Computed values

Compound  Space group  Method  Remark  Result  expt.
Cd₂Mn₃O₈  #12  r2SCAN+U  -  isochoric molar heat capacity at 50 K 30 J/(mol K); isochoric molar heat capacity at 100 K 83 J/(mol K); isochoric molar heat capacity at 200 K 181 J/(mol K); isochoric molar heat capacity at 298 K 238 J/(mol K); isochoric molar heat capacity at 600 K 298 J/(mol K); isochoric molar heat capacity at 1000 K 315 J/(mol K)  -
Ti₄Ni₃Zn₂  #12  r²SCAN  -  energy above the hull (EAH) 87 meV per atom; E_coh per atom 4.24 eV atom⁻¹; DOS at the Fermi level 0.78 per eV per atom; Sommerfeld constant without mass enhancement 16.56 mJ/(mol K²); density ρ 6.72 g/cm³  -
H-lanthanum borate (LaBO3)  #11  r²SCAN  -  lowest Γ-point phonon frequency excluding acoustic modes (imaginary reported as negative) 84.95 cm⁻¹; mean coefficient of linear thermal expansion at T = 300 K 12.99 ppm/°C; Grüneisen constant γ at 300 K 1.768; Cp (300 K) 85.85 J/(mol K); entropy (298.15 K) 97.20 J/(mol K)  -
La₃CoIn  #167  r²SCAN  -  energy above the hull (EAH) 38 meV per atom; E_coh per atom 4.08 eV atom⁻¹; DOS at the Fermi level 0.84 per eV per atom; Sommerfeld constant without mass enhancement 9.85 mJ/(mol K²); density ρ 6.59 g/cm³  -
PtSbSe4  C2/m  r2SCAN+rVV10  -  energy above the hull (EAH) 47 meV per atom; E_coh per atom 3.58 eV atom⁻¹; DOS at the Fermi level 0.58 per eV per atom; Sommerfeld constant without mass enhancement 8.16 mJ/(mol K²); density ρ 7.30 g/cm³; formation energy with SOC -0.287 eV atom⁻¹  -
MgZr₂Ti  #123  PBEsol+DMFT  -  electronic specific heat coefficient 8.744 mJ/(mol K²)  -
Mg₄Pt₂Ag  #166  r²SCAN  -  energy above the hull (EAH) 6 meV per atom; E_coh per atom 3.65 eV atom⁻¹; DOS at the Fermi level 0.35 per eV per atom; Sommerfeld constant without mass enhancement 5.81 mJ/(mol K²); density ρ 7.85 g/cm³; formation energy with SOC -0.618 eV atom⁻¹  -
SnTeSe  #12  r2SCAN+rVV10  -  vib. entropy (50 K) 22.8 J/(mol K); vib. entropy (100 K) 55.5 J/(mol K); vib. entropy (200 K) 100.8 J/(mol K); vib. entropy (298 K) 129.6 J/(mol K); vib. entropy (600 K) 180.9 J/(mol K); vib. entropy (1000 K) 219.0 J/(mol K)  -
WMo2Si6  Fmmm  PBEsol+DMFT  -  electronic specific heat coefficient 1.530 mJ/(mol K²)  -
CrNi₉Zn₂  #123  r²SCAN  -  energy above the hull (EAH) 6 meV per atom; E_coh per atom 4.10 eV atom⁻¹; DOS at the Fermi level 0.70 per eV per atom; Sommerfeld constant without mass enhancement 19.9 mJ/(mol K²); density ρ 8.97 g/cm³  -
ErReB₄  #55  r²SCAN  4f levels left out  energy above the hull (EAH) 0.0 meV per atom; DOS at the Fermi level 0.25 per eV per atom; Sommerfeld constant without mass enhancement 3.60 mJ/(mol K²); density ρ 10.79 g/cm³; formation energy with SOC -0.658 eV atom⁻¹  -
tantalum monoboride (TaB)  #63  r²SCAN  -  energy above the hull (EAH) 0.0 meV per atom; E_coh per atom 7.96 eV atom⁻¹; DOS at the Fermi level 0.20 per eV per atom; Sommerfeld constant without mass enhancement 0.96 mJ/(mol K²); density ρ 14.18 g/cm³; formation energy with SOC -0.892 eV atom⁻¹  density = 14.2 g/cm³ (orthorhombic, 298 K)